DFT results

We ran r2SCAN meta-GGA on the (10-11) facet of Zr5AlSb3 (P63/mcm) (terminated by a half-occupied layer of Al over Zr) and found that its tensile surface stress averaged over directions is 1.8 N/m.
We ran r²SCAN+rVV10 on the (11-2) facet of Ba3Zn2As4 (C2/m) (terminated by Zn over As) and found that its tensile surface stress averaged over directions is 0.5 N/m.
When the (010) facet of Sr2LaPtO6 (P21/c) (terminated by O over O and Sr) is calculated with r2SCAN meta-GGA, the tensile surface stress averaged over directions is 0.1 N/m.
When the (112) surface of PaCl4 (I41/amd) (ending in Cl over Cl and Pa) is calculated with r²SCAN+rVV10, the tensile surface stress averaged over directions is 0.3 N/m.
We ran r2SCAN meta-GGA on the (130) facet of Zr4CuO2 (Cmcm) (terminated by Cu over Zr) and found that its tensile surface stress averaged over directions is 2.3 N/m.
We ran r²SCAN+rVV10 on the (001) surface of Ba8AgN2 (C2/m) (ending in half a plane of Ag over 3 Ba) and found that its tensile surface stress averaged over directions is 0.0 N/m.
We ran r²SCAN+rVV10 on the (010) surface of In3AsSe2S (Pmn21) (ending in InAs over InS) and found that its tensile surface stress averaged over directions is 0.1 N/m.
We ran r2SCAN meta-GGA on the (110) surface of PdH (Fm-3m) (ending in PdH over PdH) and found that its tensile surface stress averaged over directions is 0.7 N/m.
When the (010) facet of Ca2MnNbO6 (P21/c) (terminated by 2 O over Ca) is calculated with r2SCAN meta-GGA, the tensile surface stress averaged over directions is 0.1 N/m.
We ran r2SCAN meta-GGA on the (10-1) facet of SrZnV2O7 (P21/c) (terminated by O over ZnO and VO) and found that its tensile surface stress averaged over directions is 1.1 N/m.
We ran r²SCAN+rVV10 on the (015) facet of ordered Cd0.5Zn0.5Se (Pnma) (terminated by Zn over Se) and found that its tensile surface stress averaged over directions is 0.6 N/m.
We ran r2SCAN meta-GGA on the (100) facet of Sc2Sb (P4/nmm) (terminated by Sc2Sb over Sc2Sb) and found that its tensile surface stress averaged over directions is 1.5 N/m.